First-principles data

Compound & Symmetry & Theory & Result \\
\hline
AgBGeO4 & I-4 & hybrid DFT (HSE06) & cell volume (Z = 2) 167.9 Å³ \\
Sc3In2GaN6 & C2/m, monoclinic & PET-OMAD-S (machine-learned potential) & volume of the unit cell (Z = 2) 273.6 Å³ \\
La6RhIr & P-31c & DFT (r2SCAN) & unit-cell volume 567.0 Å³; number of atoms in the cell 16 \\
3C-GaP & - & DFT (PBEsol) & volume of the unit cell (Z = 4) 161.3 Å³ \\
LiMgTlO3 & Imm2, orthorhombic & MACE-MPA-0+D3(BJ) (machine-learned potential) & unit cell volume (Z = 2) 133.4 Å³; volume per atom 11.12 Å³ \\
SrMn2P2 & P-3m1, trigonal & MACE-MPA-0 (machine-learned potential) & unit-cell volume (Z = 1) 91.52 Å³ \\
ZrTiCu & P4/mmm, tetragonal & DFT (r2SCAN) & unit cell volume 103.4 Å³; number of formula units Z 2 \\
MgHgSi2P4 & I-4 & DFT (r2SCAN) & unit cell volume 335.8 Å³; number of formula units Z 2 \\
NbCrIr6 & P-6m2, hexagonal & DFT (r2SCAN) & conventional cell volume 114.6 Å³; number of atoms in the cell 8 \\
CaMgSi2O6 & R-3, rhombohedral & MACE-MPA-0 (machine-learned potential) & cell volume (hexagonal axes, 30 atoms) 346.0 Å³ \\
SrCaCd4O6 & C2 & MACE-MPA-0+D3(BJ) (machine-learned potential) & cell volume V 333.4 Å³; number of formula units Z 2; volume per atom 13.89 Å³ \\
Ag2Te & Cmce, orthorhombic & MACE-MPA-0 (machine-learned potential) & cell volume (Z = 4) 295.6 Å³ \\
Sn4Si3GeSe12 & P1, triclinic & rVV10 & unit cell volume 562.7 Å³; number of atoms in the cell 20 \\
LiGaTi2O6 & P1, triclinic & DFT (r2SCAN) & volume of the conventional unit cell 106.0 Å³; number of atoms in the cell 10; volume per atom 10.60 Å³ \\
BaNiF4 & Cmc21, orthorhombic & DFT (PBEsol) & conventional cell volume (24 atoms) 345.6 Å³ \\
IrRh & P4/mmm & DFT (PBE) & volume of the conventional unit cell (Z = 1) 28.53 Å³; volume per atom 14.26 Å³ \\
KSe2 & Fmmm & r2SCAN+rVV10 & cell volume V 730.3 Å³; number of formula units Z 8; volume per atom 30.43 Å³ \\
PbHfO3 & Ima2, orthorhombic & DFT (r2SCAN) & volume of the conventional unit cell 303.3 Å³; number of formula units Z 4 \\
Pd2AuAgSn4 & P-3m1, trigonal & DFT (r2SCAN) & unit cell volume (8 atoms) 171.2 Å³ \\
Mg2TaN3 & Cmce, orthorhombic & DFT (PBEsol) & unit-cell volume (48 atoms) 601.4 Å³ \\
BiO2 & P42/mnm, tetragonal & DFT (r2SCAN) & cell volume (6 atoms) 92.04 Å³ \\
Mn2VO(PO4)2 & I4cm, tetragonal & r2SCAN+U+rVV10 & cell volume V (56 atoms) 758.2 Å³; volume per atom 13.54 Å³ \\
Y6ScAlN8 & C2/m, monoclinic & DFT (r2SCAN) & cell volume V 431.3 Å³; number of atoms in the cell 32; volume per atom 13.48 Å³ \\
CdSnAsSb & R3m, rhombohedral & HSE12 & conventional cell volume (hexagonal axes) 377.7 Å³; number of formula units Z 3 \\